Computed values

According to r2SCAN0, Cu4Sn2Se3STe2 [P1] has a volume of the conventional unit cell of 291.8 Å³ and a number of atoms in the cell of 12.

According to MACE-MPA-0 (machine-learned potential), W3Re [P42/mmc] has a volume of the conventional unit cell (8 atoms) of 128.2 Å³.

According to DFT (r2SCAN), Ti2VN3 [Immm] has a volume of the conventional unit cell of 112.1 Å³ and a number of formula units Z of 2.

According to DFT (r2SCAN), Ag5Au4 [I4/mmm] has a volume of the conventional unit cell of 312.7 Å³ and a number of formula units Z of 2.

According to r2SCAN+rVV10, Zn3O2(CO3) [P2/m] has a volume of the conventional unit cell (Z = 2) of 178.2 Å³.

At the HSEsol level, Cs2SnI2Cl4 [I4/mmm] shows a volume of the conventional unit cell (18 atoms) of 635.2 Å³ and a volume per atom of 35.29 Å³.

According to MACE-MPA-0 (machine-learned potential), InAl3Se6 [Cm] has a volume of the conventional unit cell of 484.4 Å³, a number of atoms in the cell of 20 and a volume per atom of 24.22 Å³.

According to DFT-PBEsol, In5Sn2 [C2/m] has a volume of the conventional unit cell (Z = 2) of 362.5 Å³ and a volume per atom of 25.89 Å³.